Calculations on Ag1 Ba2 Pd1 Sb2 in P-6m2, no. 187 with r²SCAN+rVV10 yield a unit cell volume (6 atoms) of 182.9 Å³.